Hf10MnSb5 [I422]; r2SCAN meta-GGA; formation energy: -0.52 eV per atom
NaCoCl$_4$ [P-1]; HSE06 hybrid DFT; calculated E$_g$^dir: 2.35 eV
LaNi$_2$(111) on InSb(110), lattice match 2; r2SCAN+rVV10 (remark: this method failed a lab check: work of separation); ideal work of separation: 2.11 J/m2
CrTiSe$_4$ [P2/m]; r2SCAN+rVV10; Cr 3d partial density of states at the Fermi level per eV per Cr atom: 0.44; Ti 3d partial density of states at the Fermi level per eV per Ti atom: 0.20; Se 4p partial density of states at the Fermi level per eV per Se atom: 0.38
Ba2TiMoO6 [I4/mmm]; r2SCAN+U; bulk modulus K: 176 GPa
MnCo$_2$GaN [P4/mmm]; r2SCAN meta-GGA; ε″ (interband, 0.5 eV): 45; ε″ (interband, 0.75 eV): 34; ε″ (interband, 1 eV): 24; ε″ (interband, 1.25 eV): 21; ε″ (interband, 1.5 eV): 16; ε″ (interband, 2 eV): 17
Ni3RuSi4 [Pm]; r2SCAN meta-GGA; reflectance at 450 nm: 44 %; reflectance at 550 nm: 48 %; reflectance at 633 nm: 49 %; reflectance at 650 nm: 49 %
MgLa2SiO6 [R-3], -1.2% biaxial strain in the (0001) plane; r2SCAN meta-GGA; CBM effective mass: 0.74 mₑ
CsSnBi(10-10) surface [P6$_3$mc], 7.9 Å thick; PBEsol+D3(BJ); calculated E$_{gap}$: 0.00 eV
Zr$_3$Ge [P4$_2$/n]; r2SCAN meta-GGA; mean atomic volume: 21.1 A^3/atom
CsBiO$_2$ [C2/c]; r2SCAN meta-GGA; 5p-projected electron count per Cs site in the occupied bands: 5.9; barycentre of the filled part of the Cs 5p band referenced to the valence band edge E$_v$: -7.49 eV; 6s-projected electron count per Bi site in the occupied bands: 1.5; barycentre of the filled part of the Bi 6s band referenced to the valence band edge E$_v$: -8.50 eV; 6p-projected electron count per Bi site in the occupied bands: 1.6; barycentre of the filled part of the Bi 6p band referenced to the valence band edge E$_v$: -2.84 eV
FrZnAs(11-20) surface [P-6m2], 8.5 Å thick; DFT (PBEsol); surface electron affinity (EA): 2.37 eV
Cu3PSe2S2 [Pmn21]; r2SCAN with spin–orbit coupling; energy separation of the spin-split valence bands: 7 meV; valence-band linear Rashba/Dresselhaus spin-splitting coefficient: 0.10 eV Å; spin-orbit-induced spin splitting in the conduction band: 0.00 meV; spin-splitting parameter α of the conduction band: 0.13 eV Å
LiAg$_5$Cl$_8$ [I-4]; r2SCAN meta-GGA; density of states at the Fermi energy: 0.63 per eV per atom
C$_{22}$H$_{32}$CdN$_{12}$O$_{10}$ [P-1]; r2SCAN+rVV10; DOS effective mass m$_d$* of the conduction band: 19 mₑ; N$_c$ at 300 K: 2e+21 per cm³; energy separation to the next conduction band: 0.59 eV; effective mass (holes): 12 mₑ; hole DOS effective mass: 7.7 mₑ; effective density of states for holes at T = 300 K: 5.4e+20 per cm³
K$_2$AgNbO$_4$ [I-4]; r2SCAN meta-GGA; in-plane (ab) hole effective mass: 5.4 mₑ; effective mass of holes in the c direction: 2.1 mₑ
Sc$_2$ZrZn$_6$ [P6/mmm]; r2SCAN meta-GGA (remark: metallic, and in good metals electrons carry most of the heat); ratio of bulk modulus to shear modulus: 1.46; longitudinal acoustic velocity: 5.41 km/s; v$_t$: 3.24 km/s; average speed of sound: 3.58 km/s; Debye characteristic temperature: 414 K; glass limit of κ$_{lat}$: 1.0 W/m·K
Cs$_3$ZnH$_5$ [I4/mcm], Gd$_{\mathrm{Zn}}$ defect; r2SCAN with HSE06 band edges; number of unpaired non-4f electrons (q = +1): 0.00; number of unpaired non-4f electrons (q = 0): 1
NbWMoCr [F-43m]; r2SCAN meta-GGA; lightness (L*): 80; CIE a*: 0.00; CIELAB b*: -3; CIELAB chroma C*: 3
Ca$_5$Cd$_3$ [P4/mmm]; r2SCAN meta-GGA; real part of the dielectric function at 633 nm: -8.9; absorptive part ε$_2$ of the complex permittivity for 633 nm light: 3.5
TiPd$_9$Sn$_2$ [P4/mmm]; r2SCAN meta-GGA; reflectance at 450 nm: 60 %; reflectance at 550 nm: 68 %; reflectance at 633 nm: 65 %; reflectance at 650 nm: 64 %
LiTiIrSn [F-43m]; r2SCAN+rVV10; net magnetization: 0.00 μB per atom
amorphous Ta-Zr (37 at.% Zr, balance Ta); r2SCAN meta-GGA (remark: a learned potential made the glass; some cells are partly ordered); mass density: 12.1 g/cm3
RbZn$_2$(BO$_3$)Cl$_2$ [R32], v$_{\mathrm{Cl}}$ defect, growth conditions most conducive to defect formation; r2SCAN with HSE06 band edges; formation energy with the Fermi level at midgap: 0.53 eV